Simulation summary

| compound | symmetry | case | theory | remark | result |
|---|---|---|---|---|---|
| Ca2IrGa7 | P-4m2, no. 115 | - | r2SCAN | - | N(E_F) 0.35 per eV per atom |
| Mn5Co6Ge | Immm, no. 71 | - | r2SCAN | - | bulk modulus B_0 207 GPa |
| ITO glass (In:Sn = 59:41) | - | - | r2SCAN+rVV10 | a learned potential made the glass | mass per unit volume 6.75 g cm⁻³ |
| TaO(PO4) | Pnma | - | GW (G0W0@r2SCAN) | - | calculated energy gap 5.42 eV |
| Li4SrN2 | I4_1/amd, no. 141 | - | r2SCAN | - | c_v at 298 K 0.931 J/g·K |
| Ag2ZnSnS3Se | P1 | - | HSEsol | - | calculated energy gap 1.43 eV |
| Cu3SI | P2_1, no. 4 | - | r2SCAN+rVV10 | - | formation energy -0.17 eV per atom |
| thortveitite-type In2Si2O7 | - | interstitial Na atom (Na_i) | r2SCAN, against HSE06's band edges | - | donor depth below E_c 0.40 eV; trap depth of the deepest defect level, relative to the nearest band edge 0.40 eV |
| Li2GeMoN4 | I-4, no. 82 | - | r2SCAN | - | CBM effective mass 0.65 mₑ |
| Os2OCl8 | C2/m | - | r2SCAN+rVV10 | - | CBM effective mass 5.50 mₑ |
| Ge3N4 | R3c, no. 161 | - | HSE06 | - | calculated energy gap 3.57 eV |
| Mn2Zn | I4/mmm, no. 139 | - | r2SCAN | - | interband ε_2 at 0.5 eV 14; interband ε_2 at 0.75 eV 46; interband ε_2 at 1 eV 43; interband ε_2 at 1.25 eV 33; interband ε_2 at 1.5 eV 23; interband ε_2 at 2 eV 17 |